Simulation summary

MgSiAsP in I212121, No. 24, F in an interstitial position; the study of a defect in DD-RSH-CAM (with r²SCAN's lattice and size correction); DD-RSH-CAM donor ionization energy: 1.43 eV; defect acceptor ionization energy E_A − E_V from DD-RSH-CAM: 0.60 eV; deepest defect level from the nearest band edge (DD-RSH-CAM): 0.60 eV
InP, In monovacancy; the study of a defect in DD-RSH-CAM (with r²SCAN+rVV10's lattice and size correction); DD-RSH-CAM donor ionization energy: 0.23 eV; defect acceptor ionization energy E_A − E_V from DD-RSH-CAM: 1.23 eV; deepest defect level from the nearest band edge (DD-RSH-CAM): 0.23 eV